Compound, Symmetry, Case, Theory, Remark, Result
tetragonal ordered Hf₀.₅Zr₀.₅VSi, No. 107, -, PET-MAD-S 1.6 (machine-learned potential), -, minimum optical phonon frequency ω_min at the Γ point (imaginary modes negative) 128.3 1/cm
Mg5S3SeTe, Imm2, -, r2SCAN, -, "minimum optical phonon frequency ω_min at the Γ point (imaginary modes negative) 50.37 1/cm; orientationally averaged electronic relative permittivity εr,∞ 4.170; static refractive index n(0) averaged over directions 2.042"
triclinic C₂₀H₁₀N₂, No. 2, -, PET-OMat-S+D3(BJ) (machine-learned potential), -, minimum optical phonon frequency ω_min at the Γ point (imaginary modes negative) 53.09 1/cm
orthorhombic HfScSi, No. 46, -, PBEsol, -, minimum optical phonon frequency ω_min at the Γ point (imaginary modes negative) 96.15 1/cm
SrLaSi2, Cmcm, -, PBEsol, -, minimum optical phonon frequency ω_min at the Γ point (imaginary modes negative) 80.67 1/cm; e-ph coupling constant 0.296; electronic MFP λe (T = 300 K) 5.913 nm
orthorhombic LuTaN₂O, No. 26, -, PBEsol, -, "minimum optical phonon frequency ω_min at the Γ point (imaginary modes negative) 73.30 1/cm; orientationally averaged electronic relative permittivity εr,∞ 8.781; static refractive index n(0) averaged over directions 2.963"
Lu3HfPd4, Cm, +1.6% uniaxial strain along [001], PBEsol, -, minimum optical phonon frequency ω_min at the Γ point (imaginary modes negative) 23.71 1/cm
Hf2V3Cr, R-3m, -, r2SCAN, -, minimum optical phonon frequency ω_min at the Γ point (imaginary modes negative) 138.8 1/cm
Ge2SeTe, Pmm2, -, PET-OMat-S (machine-learned potential), -, minimum optical phonon frequency ω_min at the Γ point (imaginary modes negative) -84.60 1/cm
triclinic Li₂ScTlS₂Se₂, No. 1, -, PET-MAD-S 1.6 (machine-learned potential), -, minimum optical phonon frequency ω_min at the Γ point (imaginary modes negative) 66.15 1/cm
tetragonal WRu₄Al₃, No. 139, -, HSE06, -, minimum optical phonon frequency ω_min at the Γ point (imaginary modes negative) 145.4 1/cm
rhombohedral InAg₂Sb, No. 166, -, r2SCAN, -, minimum optical phonon frequency ω_min at the Γ point (imaginary modes negative) 46.46 1/cm
Ca2Ir3As, R-3m, -, r2SCAN, -, minimum optical phonon frequency ω_min at the Γ point (imaginary modes negative) -30.17 1/cm
cubic ZrRhP, No. 216, -, PBEsol+SOC, -, minimum optical phonon frequency ω_min at the Γ point (imaginary modes negative) 240.2 1/cm
tetragonal ordered PbS₀.₂Se₀.₆Te₀.₂, No. 107, uniaxially strained by -0.75% along [001], PET-OMat-S (machine-learned potential), -, minimum optical phonon frequency ω_min at the Γ point (imaginary modes negative) -53.48 1/cm
SiSSe, Ima2, at 2 GPa, rVV10, -, minimum optical phonon frequency ω_min at the Γ point (imaginary modes negative) 88.40 1/cm
Sc2Se3, R-3c, -, r2SCAN, -, "minimum optical phonon frequency ω_min at the Γ point (imaginary modes negative) 84.84 1/cm; lattice thermal conductivity at 300 K, averaged over x, y and z 4.945 W/mK; κph(300 K) perpendicular to the c axis 4.206 W/mK; c-axis phonon thermal conductivity κph at T = 300 K 6.425 W/mK; average lattice thermal conductivity of the isotopically pure crystal at 300 K 5.029 W/mK"
tetragonal MnC₄N₆, No. 136, -, PET-OMat-S+D3(BJ) (machine-learned potential), not the ground state, minimum optical phonon frequency ω_min at the Γ point (imaginary modes negative) 12.87 1/cm
tetragonal Pd₄PtAg₄, No. 139, uniaxially strained by +2% along [001], EAM (force field), -, minimum optical phonon frequency ω_min at the Γ point (imaginary modes negative) 87.27 1/cm
Ta2NbW3C3, P3m1, -, PBEsol, -, minimum optical phonon frequency ω_min at the Γ point (imaginary modes negative) 61.11 1/cm; ρph(300 K) in the ab plane 12.12 μΩ·cm; phonon resistivity ρph parallel to c at T = 300 K 10.96 μΩ·cm; e-ph coupling constant 0.329; electronic MFP λe (T = 300 K) 10.07 nm
Ca4Ta2O9, P63/m, -, PBEsol, -, "minimum optical phonon frequency ω_min at the Γ point (imaginary modes negative) -81.39 1/cm; orientationally averaged electronic relative permittivity εr,∞ 3.788; static refractive index n(0) averaged over directions 1.946; birefringence (ne − no) -0.133"
TiPt2Ni, P4/mmm, -, HSE06, -, minimum optical phonon frequency ω_min at the Γ point (imaginary modes negative) 96.27 1/cm
rhombohedral LaScIn₂O₆, No. 148, uniaxially strained by -1.6% along [112̄0], r2SCAN, -, "minimum optical phonon frequency ω_min at the Γ point (imaginary modes negative) 103.5 1/cm; orientationally averaged electronic relative permittivity εr,∞ 3.873; static refractive index n(0) averaged over directions 1.968"
tetragonal SrPdCuGe₂, No. 119, at p = 4 GPa, r2SCAN, -, minimum optical phonon frequency ω_min at the Γ point (imaginary modes negative) 51.62 1/cm